Computed values

formula	symmetry	theory	total spin moment per formula unit [μB]
CuAuSiTe3	Cc	r²SCAN	0.00
EuF3	Pnma	r²SCAN	6.0